Computed values

Q: What does r2SCAN+U give for Pb3Cu3(PO4)4 in C2/c?
A: The magnetic polarization J is 0.033 T.

Task: estimate the r²SCAN result for LaPdAg2 in Cmcm.
Answer: σ$_{abs}$/V for a small spherical nanoparticle in water at λ = 400–700 nm 22 μm²/μm³ and σ$_{abs}$/V for a small spherical nanoparticle in water at λ = 700–1350 nm 6.0 μm²/μm³

Task: estimate the r²SCAN result for YPdGa in No. 189 (-0.8% biaxial strain in the (0001) plane).
Answer: volume per atom 19 Å3/atom

Q: What does r²SCAN give for a (112) slab of Ba$_{3}$Sc$_{2}$O$_{5}$S in No. 123 (top layer Sc, then Ba)?
A: The offset of the empty surface band minimum below the bulk CBM is 1.43 eV and the directionally averaged tensile surface stress is -0.3 N/m.